1. B4Cr3Ti [Cm]: r2SCAN average volume per atom 8.8 A^3/atom